First-principles data

* Li2Pb2CuB4O10 (space group C2/c): r2SCAN Cu spin moment magnitude (with SOC) 0.68 Bohr magnetons
* Sn8FeCa4 (space group Pmm2): r2SCAN Fe spin moment magnitude (with SOC) 2.53 Bohr magnetons
* PuInSrBr6 (space group P-31c): r²SCAN+U Pu spin moment magnitude (with SOC) 4.65 Bohr magnetons, total spin mag. moment incl. SO coupling 4.86 μB per formula unit
* Cs2AgYbBr6 (space group Fm-3m): r²SCAN+rVV10 Yb spin moment magnitude (with SOC) 0.64 Bohr magnetons
* GaPt9Mn2 (space group P4/mmm): r2SCAN Mn spin moment magnitude (with SOC) 4.06 Bohr magnetons, total spin mag. moment incl. SO coupling 8.98 μB per formula unit
* EuMg2Bi2 (space group P-3m1): r²SCAN+rVV10 Eu spin moment magnitude (with SOC) 6.92 Bohr magnetons
* Gd2CoPo2O14S2 (space group P-1): r²SCAN+U Gd spin moment magnitude (with SOC) 6.82 Bohr magnetons, Co spin moment magnitude (with SOC) 2.57 Bohr magnetons, total spin mag. moment incl. SO coupling 3.00 μB per formula unit
* K4Sc3US8 (space group R-3m): r2SCAN U spin moment magnitude (with SOC) 2.20 Bohr magnetons, total spin mag. moment incl. SO coupling 2.87 μB per formula unit
* V2TaHfGe2 (space group P4mm): r2SCAN V spin moment magnitude (with SOC) 0.60 Bohr magnetons
* Ir3MgCa2 (space group P63/mmc): r2SCAN Ir spin moment magnitude (with SOC) 0.00 Bohr magnetons, total spin mag. moment incl. SO coupling 0.00 μB per formula unit
* TiCuBi2O6 (space group P21/c): r²SCAN+U Cu spin moment magnitude (with SOC) 0.70 Bohr magnetons
* Hf2NiZn (space group P4/mmm): r2SCAN Hf spin moment magnitude (with SOC) 0.21 Bohr magnetons, Ni spin moment magnitude (with SOC) 0.44 Bohr magnetons
* PuCuLaS4 (space group P-1): r2SCAN Pu spin moment magnitude (with SOC) 4.55 Bohr magnetons, total spin mag. moment incl. SO coupling 4.84 μB per formula unit
* PuCCl (space group C2/m): r²SCAN+rVV10 Pu spin moment magnitude (with SOC) 3.98 Bohr magnetons
* UAg2Cs2Te4 (space group C2/m): r²SCAN+rVV10 U spin moment magnitude (with SOC) 2.10 Bohr magnetons, total spin mag. moment incl. SO coupling 1.94 μB per formula unit
* Na3La2UTe6 (space group C2/m): r²SCAN+rVV10 U spin moment magnitude (with SOC) 2.64 Bohr magnetons